compound & symmetry & system & method & energy difference ΔE vs. the rock salt (B1) structure [meV atom⁻¹] \\
\hline
zinc-blende ZnSe & #216 & starting from the zincblende phase & r2SCAN-L & -307.9 \\